{"compound": "Al1 As2 Ga3 Sb2", "space_group": "Amm2, orthorhombic", "method": "LDA", "remark": "doubtful: it includes the strain energy of another functional's geometry", "mixing enthalpy with respect to Amm2 Ga₃AlSb₄ and Amm2 Ga₃AlAs₄ [meV atom⁻¹]": 32.26}
{"compound": "Ag1 As4 Ge1 Sn2", "space_group": "I4̄2m, tetragonal", "method": "r²SCAN+rVV10", "interband part of Im ε(ω) at a photon energy of 0.5 eV": 10, "interband part of Im ε(ω) at a photon energy of 0.75 eV": 11, "interband part of Im ε(ω) at a photon energy of 1 eV": 3.6, "interband part of Im ε(ω) at a photon energy of 1.25 eV": 1.5, "interband part of Im ε(ω) at a photon energy of 1.5 eV": 3.7, "interband part of Im ε(ω) at a photon energy of 2 eV": 11}